Q: What does r2SCAN + spin-orbit coupling give for Y3ScS6 in P21/m?
A: The largest principal value of the undoped σ/τ tensor at 600 K is 1.9e-05 ×10¹⁸ per Ω m s, the largest principal value of the undoped σ/τ tensor at 900 K is 0.0022 ×10¹⁸ per Ω m s, the undoped σ/τ along the second-best conducting axis at 600 K is 1.7e-05 ×10¹⁸ per Ω m s, the undoped σ/τ along the second-best conducting axis at 900 K is 0.0020 ×10¹⁸ per Ω m s, the undoped electrical conductivity over relaxation time along the third principal axis at 600 K is 6.2e-06 ×10¹⁸ per Ω m s and the undoped electrical conductivity over relaxation time along the third principal axis at 900 K is 0.00070 ×10¹⁸ per Ω m s.

Task: estimate the r2SCAN + spin-orbit coupling result for conduction electrons in Mg$_{2}$SnF$_{6}$ in P$\bar{3}$1m, #162.
Answer: Seebeck coefficient (1e+18 cm⁻³ doping, 900 K) -739 μV K⁻¹, Seebeck coefficient (1e+19 cm⁻³ doping, 900 K) -541 μV K⁻¹, Seebeck coefficient (1e+20 cm⁻³ doping, 900 K) -345 μV K⁻¹ and Seebeck coefficient (1e+21 cm⁻³ doping, 900 K) -162 μV K⁻¹

Q: What does r²SCAN give for NaLi$_{5}$Cl$_{6}$ in C2/m, #12?
A: The energy above the ground-state hull is 11 meV atom⁻¹, the cohesive energy is 3.46 eV atom⁻¹ and the crystallographic density D$_{x}$ is 2.12 g/cm^3.

Task: estimate the r²SCAN result for Rb$_{3}$AuO in P6$_{3}$/mmc, #194.
Answer: net magnetic moment μ 0.00 μ_B/atom

Task: estimate the r²SCAN result for ZrGe$_{2}$Si$_{3}$N$_{8}$ in Cc, #9.
Answer: crystallographic density D$_{x}$ 4.231 g/cm^3, average nearest-neighbour interatomic distance 1.771 Å, a 8.055 Å, unit cell dimension b 14.23 Å, unit-cell parameter c 5.930 Å and conventional unit cell angle β 91.45 deg

Q: What does r2SCAN+rVV10 give for P-4m2 AlGaAs2(100) [zincblende (110)] on R-3m Bi2Te3(0001)?
A: The interface separation energy is 0.282 J/m^2 and the closest atomic contact across the interface is 3.03 Å.

Q: What does rMS-RPBEl give for ScInBiO$_{2}$ in I4mm, #107 (+2.4% isotropic strain within the (001) plane)?
A: The near-Fermi-level density of states (DOS, window half-width ≈ 0.2 eV) is 0.232 states/eV per atom, the strain energy E$_{s}$ is 10.31 meV atom⁻¹ and the mean in-plane stress (negative in compression) is 3.854 GPa.

Task: estimate the r2SCAN+U result for MnB$_{2}$O$_{4}$ in C2/c, #15.
Answer: energy separation to the next valence band of the same spin 0.00 eV

Task: estimate the r²SCAN result for NbV$_{2}$B$_{6}$ in P6/mmm, #191.
Answer: resistivity–mean free path product along the worst axis 8.85 ×10⁻¹⁶ Ω m²

Task: estimate the a learned potential, on a structure that the potential relaxed and DFT didn't result for TaF$_{4}$ in I4/mmm, #139.
Answer: V$_{MLIP}$ (MLIP-relaxed geometry, not DFT-relaxed) 13.25 Å^3/atom, energy of formation ΔE$_{f}$ from a machine-learned interatomic potential at the geometry optimized with that potential rather than DFT -3.072 eV atom⁻¹ and MLIP energy above competing phases (MLIP-relaxed structure, no DFT relaxation) 128 meV atom⁻¹

Q: What does PBEsol+DMFT give for a slab model of the (001) surface of Ni$_{3}$Bi$_{2}$Te$_{2}$ (thickness: approx. 12 Å, indexing: ordered cell, substitution: P for outermost Bi)?
A: The largest paramagnetic-state d-shell local moment at long times is 0.113 μ_B, the maximum instantaneous local moment of a d shell is 1.016 μ_B and the mass enhancement m*/m is 1.281.

Q: What does r²SCAN give for the (110) facet of half-Heusler TiRhSb in F$\bar{4}$3m, #216?
A: The specific surface energy is 1.68 J/m^2.

Task: estimate the r²SCAN result for ErSb2O4Cl in P4/mmm.
Answer: m* of holes parallel to the (001) plane 0.68 m₀ and hole effective mass along the c axis 1.4 m₀

Q: What does r2SCAN + spin-orbit coupling give for holes in BaSr3Ge2 in Pmc21 (remark: The undoped crystal's own electrons and holes change the coefficient by 10 μV/K or more up to 10¹⁸ per cm³ at 600 K and up to 10¹⁹ at 900 K, and the second set's often at heavier doping and lower temperature too. Those values, of which some even have their sign reversed, hang on the gap, and on giving electrons and holes the same relaxation time. r2SCAN usually makes a gap too narrow. HSE06 gives these bands a gap of 0.54 eV)?
A: The peak thermoelectric power factor per relaxation time at room temperature is 4.6 ×10¹⁰ W/(m K² s) and the peak thermoelectric power factor per relaxation time at 600 K is 9.9 ×10¹⁰ W/(m K² s).

Q: What does r²SCAN give for LiLa2Pt4Si3 in P-4m2?
A: The optical absorption per unit volume of a small spherical particle in water between 400 and 700 nm is 20 μm²/μm³ and the optical absorption per unit volume of a small spherical particle in water between 700 and 1350 nm is 7.7 μm²/μm³.

Q: What does r²SCAN give for GdRuO4 in P-1?
A: The E$_{form}$ is -2.25 eV atom⁻¹.

Task: estimate the phonons at Γ and the response to a field (r2SCAN+rVV10) result for MgCdSn$_{2}$P$_{4}$ in I$\bar{4}$, #82 (temperature: 600, bands: hse06, carriers: electrons, doping: 19).
Answer: DC dielectric constant specified in the AMSET settings 11.7 and effective polar optical phonon energy 40 meV

Q: What does r²SCAN give for SrRhGeN in P4/nmm?
A: The elastic shear modulus is 51.8 GPa, the modulus of elasticity is 134 GPa, the Poisson's ratio is 0.29, the crystallographic density D$_{x}$ is 6.48 g/cm^3, the bulk modulus (K) is 105 GPa and the universal anisotropy factor A$_{U}$ is 0.31.

Q: What does HSE give for a neutral Sb interstitial (Sb$_{i}$) in In$_{3}$Al$_{3}$P$_{4}$Sb$_{2}$ in P1, #1 (periodic cell with 48 atoms)?
A: The computed widest DOS gap near the Fermi level E$_{F}$ is 0.482 eV, the computed HOMO-LUMO gap is 0.482 eV, the total magnetic moment per cell is 1 μ_B and the largest atomic spin magnetic moment is 0.201 μ_B.

Q: What does r²SCAN give for RhAsP in P21?
A: The average electron effective mass is 1.60 m₀.

Q: What does r²SCAN give for SrPt$_{2}$ZnIn in I$\bar{4}$m2, #119?
A: The resistivity–mean free path product along the worst axis is 13.9 ×10⁻¹⁶ Ω m².

Q: What does r²SCAN give for La$_{6}$RhGe$_{2}$ in P$\bar{6}$2m, #189?
A: The La 5d electron count per atom (filled states) is 2.2, the centroid of the occupied La 5d PDOS (E$_{F}$ = 0) is -1.65 eV, the La 4f electron count per atom (filled states) is 0.2, the centroid of the occupied La 4f PDOS (E$_{F}$ = 0) is -1.40 eV, the Rh 4d electron count per atom (filled states) is 8.2 and the centroid of the occupied Rh 4d PDOS (E$_{F}$ = 0) is -2.63 eV.

Task: estimate the r²SCAN result for the (10-1) surface of Y6CN2 in C2/m.
Answer: WF 2.98 eV

Task: estimate the r²SCAN result for MnRh$_{2}$Cu in P4/mmm, #123.
Answer: Mn–Rh nearest-neighbor distance 2.62 Å and Rh–Cu nearest-neighbor distance 2.62 Å